Q: What does MACE-MPA-0 (machine-learned potential) give for Ba₂SnTiO₆ (barium tin titanium oxide) (space group P4/mmm)?
A: The unit cell volume is 138.4 Å³ and the number of formula units Z is 1.

Q: What does PET-OMat-S (machine-learned potential) give for Cd₄SnSe₅ (cadmium tin selenide) (space group I4/mmm)?
A: The unit cell volume is 490.0 Å³ and the number of formula units Z is 2.

Q: What does r²SCANh give for Cs₆Mn₃Cl₁₄ (cesium manganese chloride) (space group P3)?
A: The unit cell volume is 869.6 Å³ and the number of atoms in the cell is 23.

Task: estimate the r²SCAN result for intermetallic Pd₃In₇ (space group Im3̄m).
Answer: unit cell volume 858.0 Å³ and number of formula units Z 4

Task: estimate the GGA-PBEsol result for intermetallic LiVIrAl (space group F4̄3m).
Answer: unit cell volume (Z = 4) 208.0 Å³ and volume per atom 13.00 Å³

Task: estimate the r²SCAN result for Ta₅NbN₆ (tantalum niobium nitride) (space group I4/mmm).
Answer: conventional cell volume (Z = 2) 303.4 Å³

Task: estimate the r²SCAN+D3(BJ)-ATM result for C₄H₁₂Cl₂CuN₂₀ (space group P4nc).
Answer: unit cell volume 781.1 Å³ and number of formula units Z 2

Q: What does r²SCAN give for intermetallic CePtGa (space group Pnma)?
A: The unit cell volume is 249.0 Å³ and the number of formula units Z is 4.

Q: What does r²SCAN give for KCeNiS₃ (potassium cerium nickel sulfide) (space group Cmcm)?
A: The unit cell volume (Z = 4) is 580.6 Å³.

Q: What does GGA-PBEsol give for Cu₃O₂ (copper oxide) (space group R3̄m)?
A: The volume of the conventional unit cell (hexagonal axes, Z = 3) is 184.7 Å³.

Q: What does GGA-PBEsol give for Mn₅Co₆Ge (manganese cobalt germanide) (space group Immm)?
A: The conventional cell volume (Z = 2) is 268.1 Å³.

Q: What does r²SCAN give for intermetallic Sc₂ZrPd (space group P4/mmm)?
A: The conventional cell volume is 83.25 Å³ and the number of atoms in the cell is 4.

Q: What does MACE-MPA-0 (machine-learned potential) give for Sr₂CuN₂O₈ (space group C2/m)?
A: The unit cell volume is 359.7 Å³ and the number of atoms in the cell is 26.

Q: What does r²SCAN+rVV10 give for arsenous chloride (AsCl₃) (space group P2₁2₁2₁)?
A: The cell volume is 438.1 Å³, the number of formula units Z is 4 and the volume per atom is 27.38 Å³.

Q: What does PET-OMAD-S (machine-learned potential) give for Hf₃Zr₂N₅ (hafnium zirconium nitride) (space group Immm)?
A: The cell volume V is 230.6 Å³, the number of formula units Z is 2 and the volume per atom is 11.53 Å³.

Q: What does MACE-MPA-0 (machine-learned potential) give for K₂BaTa₂O₇ (potassium barium tantalum oxide) (space group I4/mmm)?
A: The unit cell volume is 367.8 Å³ and the number of formula units Z is 2.

Task: estimate the WC result for HfNi₂P₂ (hafnium nickel phosphide) (space group I4/mmm).
Answer: unit-cell volume (10 atoms) 126.8 Å³ and volume per atom 12.68 Å³

Q: What does HSE give for Y₂CuFeO₅ (yttrium copper iron oxide) (space group Pmn2₁)?
A: The volume of the unit cell (18 atoms) is 247.1 Å³ and the volume per atom is 13.73 Å³.

Task: estimate the Stillinger-Weber (force field) result for zinc-blende CdSe (space group F-43m).
Answer: unit cell volume (Z = 4) 221.4 Å³

Task: estimate the r²SCAN+D3(BJ) result for Sr₂SbAs₅ (space group Cm).
Answer: volume of the conventional unit cell 426.2 Å³ and number of formula units Z 2

Task: estimate the PET-OMat-S (machine-learned potential) result for intermetallic HfSc₂Au (space group P4/mmm).
Answer: cell volume (Z = 1) 85.70 Å³ and volume per atom 21.42 Å³

Task: estimate the HSE result for Mg₂MoN₃ (magnesium molybdenum nitride) (space group C2/c).
Answer: volume of the conventional unit cell (Z = 4) 279.7 Å³ and volume per atom 11.65 Å³

Q: What does HSE give for vanadium(III) oxyfluoride (VOF) (space group P4₁2₁2)?
A: The volume of the unit cell (Z = 4) is 131.4 Å³.

Q: What does GGA-PBE give for intermetallic NiAu₃Pb₂ (space group Pmna)?
A: The unit cell volume is 247.2 Å³ and the number of formula units Z is 2.

Q: What does PET-MAD-S 1.6+D3(BJ) (machine-learned potential) give for MoWS₂Se₂ (space group Cm)?
A: The unit cell volume is 231.1 Å³ and the number of formula units Z is 2.

Q: What does GGA-PBEsol give for GeSi3 (space group P-4m2)?
A: The volume of the unit cell is 83.05 Å³ and the number of formula units Z is 1.

Q: What does LDA give for spinel Lu₂CdS₄?
A: The unit-cell volume is 1283 Å³ and the number of formula units Z is 8.

Task: estimate the PET-MAD-S 1.6 (machine-learned potential) result for Ba₂LaTaO₆ (barium lanthanum tantalum oxide) (space group C2/m).
Answer: unit cell volume 323.1 Å³ and number of formula units Z 2

Q: What does vdW-DF2 give for Li₂InAlSe₄ (lithium indium aluminum selenide) (space group I4̄)?
A: The conventional cell volume is 428.9 Å³, the number of formula units Z is 2 and the volume per atom is 26.80 Å³.

Q: What does PET-OMat-S (machine-learned potential) give for beta-Si3N4 (space group P63/m)?
A: The cell volume (14 atoms) is 148.6 Å³ and the volume per atom is 10.62 Å³.

Task: estimate the r²SCAN result for BeUN₂ (beryllium uranium nitride) (space group P4/mmm).
Answer: unit cell volume (Z = 1) 41.52 Å³

Q: What does GGA-PBEsol give for Be₂Ge₂P₃Sb (space group C2)?
A: The cell volume is 304.6 Å³ and the number of formula units Z is 2.